With r²SCAN + SOC, we obtain for CoIr4Rh2Ru [P2/m] a magnetic anisotropy constant K of 1.11 MJ/m³ and a magnetic anisotropy energy (MAE) of 0.75 meV per magnetic atom. Calculations on Hf2Mn [Fd-3m] with r²SCAN + SOC yield a magnetic anisotropy constant K of -3.28 MJ/m³ and a magnetic anisotropy energy (MAE) of -1.2 meV per magnetic atom. Calculations on Br3RbV [P-3c1] with r²SCAN + SOC yield a magnetic anisotropy constant K of -0.095 MJ/m³ and a magnetic anisotropy energy (MAE) of -0.088 meV per magnetic atom. With r²SCAN + SOC, we obtain for CrNbF6 [P-1] a magnetic anisotropy constant K of 0.51 MJ/m³ and a magnetic anisotropy energy (MAE) of 0.18 meV per magnetic atom. With r²SCAN + SOC, we obtain for CaCr2P2 [I4/mmm] a magnetic anisotropy constant K of 0.32 MJ/m³ and a magnetic anisotropy energy (MAE) of 0.087 meV per magnetic atom. Calculations on Al2CuFeIr2Ti2 [P-4m2] with r²SCAN + SOC yield a magnetic anisotropy constant K of 1.44 MJ/m³. With r²SCAN + SOC, we obtain for FePt2 [Immm] a magnetic anisotropy constant K of 4.77 MJ/m³, a magnetic anisotropy energy (MAE) of 1.3 meV per magnetic atom, a magnetic anisotropy field HK of 11 T, a magnetic hardness parameter of 2.35, a theoretical maximum energy product of 216 kJ/m³ and a spin magnetization of 1.04 T. Calculations on Fe5Pt5Rh2 [C2/m] with r²SCAN + SOC yield a magnetic anisotropy constant K of 1.25 MJ/m³, a magnetic anisotropy energy (MAE) of 0.26 meV per magnetic atom, a magnetic anisotropy field HK of 2.4 T, a magnetic hardness parameter of 0.96, a theoretical maximum energy product of 336 kJ/m³ and a spin magnetization of 1.30 T. With r²SCAN + SOC, we obtain for Ni9RuGa2 [P4/mmm] a magnetic anisotropy constant K of 0.32 MJ/m³, a magnetic anisotropy energy (MAE) of 0.045 meV per magnetic atom, a magnetic anisotropy field HK of 1.5 T, a magnetic hardness parameter of 1.20, a theoretical maximum energy product of 55 kJ/m³ and a spin magnetization of 0.53 T. Calculations on Fe3Pt3Cu2 [Immm] with r²SCAN + SOC yield a magnetic anisotropy constant K of 8.30 MJ/m³, a magnetic anisotropy energy (MAE) of 1.8 meV per magnetic atom, a magnetic anisotropy field HK of 18 T, a magnetic hardness parameter of 2.86, a theoretical maximum energy product of 253 kJ/m³ and a spin magnetization of 1.13 T. Calculations on AlCoNiZn [P4mm] with r²SCAN + SOC yield a magnetic anisotropy constant K of 0.17 MJ/m³ and a magnetic anisotropy energy (MAE) of 0.049 meV per magnetic atom. Calculations on NaO6V3 [P-1] with r²SCAN + SOC yield a magnetic anisotropy constant K of 0.023 MJ/m³, a magnetic anisotropy energy (MAE) of 0.0053 meV per magnetic atom and a spin magnetization of 0.42 T. Calculations on Cl8KMn2Rb3 [P-3m1] with r²SCAN + SOC yield a magnetic anisotropy constant K of -0.060 MJ/m³ and a magnetic anisotropy energy (MAE) of -0.084 meV per magnetic atom. Calculations on Ra3MnTa2O9 [P-3m1] with r²SCAN + SOC yield a magnetic anisotropy constant K of 0.0021 MJ/m³ and a magnetic anisotropy energy (MAE) of 0.0029 meV per magnetic atom. Calculations on CoGePt2 [Fmmm] with r²SCAN + SOC yield a magnetic anisotropy constant K of 1.00 MJ/m³. Calculations on La2MnRh3Sb4 [P-4m2] with r²SCAN + SOC yield a magnetic anisotropy constant K of -0.20 MJ/m³, a magnetic anisotropy energy (MAE) of -0.28 meV per magnetic atom and a spin magnetization of 0.21 T.